First-principles data

tetragonal AgTe2Tl [I-4m2] by optB88-vdW → volume of the conventional unit cell 241.0 Å³, number of formula units Z 2
cubic LiPtSiY [F-43m] by r²SCAN50 → volume of the conventional unit cell 259.7 Å³, number of atoms in the cell 16
tetragonal PdZnZr2 [P4/mmm] by DFT (r2SCAN) → volume of the conventional unit cell 74.04 Å³, number of formula units Z 1
cubic Xe [Fm-3m] by r²SCAN+D3(BJ) → volume of the conventional unit cell 244.9 Å³, number of atoms in the cell 4